Computed values

[DFT-r2SCAN] La₂Sn₂O₇ (Fd3̄m), (111) slab: specific surface energy = 1.35 J m⁻²
[DFT-r2SCAN] Th₅N₆H₂ (R3̄m), (0001) slab: specific surface energy = 0.50 J m⁻²
[DFT-r2SCAN] Nb₂Co₃Ga (P6₃/mmc), (202̄3) slab: specific surface energy = 2.58 J m⁻²
[DFT-r2SCAN] FeSi₂ (Cmce), (100) slab, top layer Fe, then 4 Si: specific surface energy = 2.69 J m⁻²
[DFT-r2SCAN] Hf₂NiAl₃ (R3̄m), (022̄1) slab: specific surface energy = 1.96 J m⁻²
[WC] PdIn₂ (I4/mcm), (100) slab, 13.1 Å film (remark: doubtful: it includes the strain energy of another functional's geometry): specific surface energy = 0.96 J m⁻²
[DFT-r2SCAN] dolomite-type SrSn(BO₃)₂ (R3̄), (101̄7) slab: specific surface energy = 0.96 J m⁻²
[DFT-r2SCAN] Al3BO6 (Pnma), (101) surface: specific surface energy = 1.67 J m⁻²